{"formula": "rutile SnO2", "sg": "P42/mnm", "case": "+2% biaxial strain in the (100) plane", "xc": "DFT-PBEsol", "energy relative to the unstrained cell [meV/atom]": 7.434, "mean in-plane stress, positive in tension [GPa]": 4.991}
{"formula": "BaCu4Se3", "sg": "Cmcm", "case": "+3% (100) biaxial strain, out-of-plane dimension fixed", "xc": "DFT-r2SCAN", "remark": "doubtful", "energy relative to the unstrained cell [meV/atom]": 12.49}
{"formula": "NaO2Cl", "sg": "C2/c", "case": "+1% uniaxial deformation along [001]", "xc": "DFT-r2SCAN", "energy relative to the unstrained cell [meV/atom]": 0.239, "uniaxial stress, positive in tension [GPa]": 0.521}
{"formula": "Ba6MoWO12", "sg": "R-3", "case": "+2% biaxial strain in the (10-10) plane", "xc": "DFT-r2SCAN", "energy relative to the unstrained cell [meV/atom]": 5.080, "mean in-plane stress, positive in tension [GPa]": 2.344}
{"formula": "ordered InP0.8Sb0.2", "sg": "I-4m2", "case": "+0.75% uniaxial deformation along [001]", "xc": "GFN1-xTB (tight binding)", "energy relative to the unstrained cell [meV/atom]": 0.261, "uniaxial stress, positive in tension [GPa]": 0.320}
{"formula": "KHS", "sg": "P2_1/m", "case": "-1.2% equibiaxial strain in (001)", "xc": "DFT (LDA)", "remark": "doubtful: it relaxed to a cell whose proportions differ from the given one's by over 8%", "energy relative to the unstrained cell [meV/atom]": 1.032, "mean in-plane stress, positive in tension [GPa]": -0.690}
{"formula": "K3BiAs6Se12", "sg": "P-3", "case": "-1% uniaxial strain along [1-100]", "xc": "DFT-PBEsol", "energy relative to the unstrained cell [meV/atom]": 0.361, "uniaxial stress, positive in tension [GPa]": -0.358}
{"formula": "Co2Pt2PdNi", "sg": "P4mm", "case": "+1.5% (001) biaxial strain, out-of-plane dimension fixed", "xc": "MACE-MPA-0 (machine-learned potential)", "energy relative to the unstrained cell [meV/atom]": 8.338, "mean in-plane stress, positive in tension [GPa]": 6.360}
{"formula": "rhombohedral Al4C3", "case": "+1.2% uniaxial deformation along [11-20]", "xc": "DFT-PBEsol", "energy relative to the unstrained cell [meV/atom]": 1.399, "uniaxial stress, positive in tension [GPa]": 3.260}
{"formula": "Sr2Zn4Ga3Sn", "sg": "P-4m2", "case": "+2.4% (110) biaxial strain, out-of-plane dimension fixed", "xc": "PET-OMat-S (machine-learned potential)", "energy relative to the unstrained cell [meV/atom]": 8.297, "mean in-plane stress, positive in tension [GPa]": 2.394}
{"formula": "Hf4SnPbAs6", "sg": "I-42m", "case": "+1.6% biaxial strain in the (100) plane", "xc": "SevenNet-l3i5 (machine-learned potential)", "energy relative to the unstrained cell [meV/atom]": 6.870, "mean in-plane stress, positive in tension [GPa]": 3.296}
{"formula": "Hg3Zn5S5Se3", "sg": "P3m1", "case": "+1.2% equibiaxial strain in (0001)", "xc": "r2SCAN+rVV10", "energy relative to the unstrained cell [meV/atom]": 2.192, "mean in-plane stress, positive in tension [GPa]": 1.274}
{"formula": "Si3Ge2Sn", "sg": "P3m1", "case": "-2.4% uniaxial strain along [0001], other dimensions held", "xc": "DFT-r2SCAN", "energy relative to the unstrained cell [meV/atom]": 7.460, "uniaxial stress, positive in tension [GPa]": -4.260}
{"formula": "BaCu2O3", "sg": "Cmmm", "case": "+1% (001) biaxial strain, out-of-plane dimension fixed", "xc": "SevenNet-0 (machine-learned potential)", "energy relative to the unstrained cell [meV/atom]": 3.143, "mean in-plane stress, positive in tension [GPa]": 3.174}
{"formula": "HgZnSSe", "sg": "R3m", "case": "-0.5% biaxial strain in the (0001) plane", "xc": "optPBE-vdW", "energy relative to the unstrained cell [meV/atom]": 0.388, "mean in-plane stress, positive in tension [GPa]": -0.417}
{"formula": "CdZnSeTe", "sg": "P3m1", "case": "-3% equibiaxial strain in (0001)", "xc": "PET-MAD-S 1.6 (machine-learned potential)", "energy relative to the unstrained cell [meV/atom]": 14.28, "mean in-plane stress, positive in tension [GPa]": -2.753}
{"formula": "BaAg2SiSe4", "sg": "I-42m", "case": "+0.5% biaxial strain in the (001) plane", "xc": "DFT-PBEsol", "energy relative to the unstrained cell [meV/atom]": 0.338, "mean in-plane stress, positive in tension [GPa]": 0.430}
{"formula": "CsRb3H4Se4", "sg": "P1", "case": "-2% uniaxial deformation along [100]", "xc": "DFT-r2SCAN", "energy relative to the unstrained cell [meV/atom]": 1.203, "uniaxial stress, positive in tension [GPa]": -0.647}
{"formula": "Cd2Hg3STe4", "sg": "Cm", "case": "-0.8% uniaxial deformation along [010]", "xc": "N12", "energy relative to the unstrained cell [meV/atom]": 0.317, "uniaxial stress, positive in tension [GPa]": -0.336}
{"formula": "ScSb2Se2S2Br", "sg": "C2/m", "case": "[010] axis strained by +2%, remaining dimensions unchanged", "xc": "rVV10", "energy relative to the unstrained cell [meV/atom]": 3.004, "uniaxial stress, positive in tension [GPa]": 1.830}
{"formula": "CaLaPt2Ni6B2", "sg": "P6/mmm", "case": "-2% equibiaxial strain in (0001)", "xc": "PET-OMat-S (machine-learned potential)", "energy relative to the unstrained cell [meV/atom]": 9.090, "mean in-plane stress, positive in tension [GPa]": -5.572}
{"formula": "tetragonal Cu2CdGeSe4", "case": "+2% (001) biaxial strain, out-of-plane dimension fixed", "xc": "PET-OMat-S (machine-learned potential)", "energy relative to the unstrained cell [meV/atom]": 7.116, "mean in-plane stress, positive in tension [GPa]": 2.271}
{"formula": "ZrSn2S3Se3", "sg": "P3m1", "case": "[11-20] axis strained by +1.5%, remaining dimensions unchanged", "xc": "PET-MAD-S 1.6+D3(BJ) (machine-learned potential)", "energy relative to the unstrained cell [meV/atom]": 1.869, "uniaxial stress, positive in tension [GPa]": 1.678}
{"formula": "V2MoO8", "sg": "Cmm2", "case": "-1.5% uniaxial deformation along [010]", "xc": "DFT-PBEsol", "energy relative to the unstrained cell [meV/atom]": 2.086, "uniaxial stress, positive in tension [GPa]": -3.315}
{"formula": "Hg3BiI3", "sg": "Pm", "case": "-4.5% uniaxial deformation along [010]", "xc": "DFT-r2SCAN", "energy relative to the unstrained cell [meV/atom]": 4.187, "uniaxial stress, positive in tension [GPa]": -0.719}
{"formula": "LaTeO", "sg": "Cmce", "case": "+0.5% equibiaxial strain in (001)", "xc": "SevenNet-l3i5 (machine-learned potential)", "energy relative to the unstrained cell [meV/atom]": 0.413, "mean in-plane stress, positive in tension [GPa]": 0.556}
{"formula": "beta-PtO2", "sg": "Pnnm", "case": "-3% uniaxial strain along [001]", "xc": "DFT-r2SCAN", "energy relative to the unstrained cell [meV/atom]": 11.52, "uniaxial stress, positive in tension [GPa]": -10.98}
{"formula": "MgZn4Se4Te", "sg": "Imm2", "case": "-2.4% equibiaxial strain in (001)", "xc": "DFT-PBEsol", "energy relative to the unstrained cell [meV/atom]": 6.576, "mean in-plane stress, positive in tension [GPa]": -1.778}